Computed values

Formula	Space group	Case	Method	Result	expt.
Ti2Pd3/c-BN(110) interface	-	-	DFT-r2SCAN	interface energy per unit area 2.80 J m⁻²	-
In3PO4	P63	Cl on O's site, site 6c at 0.13 0.55 0.62, in the growth that favours it most	r²SCAN with HSE06 band edges	defect formation energy at the valence band maximum (q = +1) 1.59 eV; defect formation energy at the valence band maximum (q = -1) 2.52 eV	-
orthorhombic BaAu10Sb	No. 47	-	DFT-r2SCAN	smallest gold–gold separation d_min 2.77 Å; minimum Au–Sb interatomic distance 3.01 Å; minimum Ba–Au interatomic distance 3.37 Å	-
orthorhombic Zr2NiRh	No. 38	-	DFT-r2SCAN	unscreened plasma frequency 4.05 eV; √⟨v_F²⟩ 3.77 ×10⁵ m/s; figure of merit ρ0λ 12.2 ×10⁻¹⁶ Ω m²; minimum unscreened plasma frequency 3.55 eV; maximum plasma frequency 4.31 eV; ρλ product along the best axis 10.9 ×10⁻¹⁶ Ω m²	-
triclinic C32H22F2N6NiS4	No. 2	-	r²SCAN+rVV10	minimum C–H interatomic distance 1.08 Å; minimum C–N interatomic distance 1.16 Å; minimum C–F interatomic distance 1.35 Å; smallest carbon–carbon separation d_min 1.38 Å; minimum C–S interatomic distance 1.71 Å; minimum Ni–S interatomic distance 2.19 Å	-
SrCuTeF	P4/nmm	holes	HSE06+SOC	peak τ-scaled power factor σS²/τ at 300 K 5.6 ×10¹⁰ W/(m K² s); peak τ-scaled power factor σS²/τ at 600 K 18 ×10¹⁰ W/(m K² s); peak τ-scaled power factor σS²/τ at 900 K 33 ×10¹⁰ W/(m K² s)	-
24R-SiC	R3m	-	r²SCAN+rVV10	calculated band gap 2.0 eV	band gap = 2.73 eV (24R, indirect, exciton energy gap, free-exciton binding energy not added, low temperature, optical absorption and luminescence)
P42/nmc ZrO2(001) on Pm-3m PbTiO3(100)	-	-	r²SCAN+rVV10	work of interfacial separation 1.37 J m⁻²; shortest interatomic distance across the interface 1.93 Å; interface dipole barrier 0.814 eV	-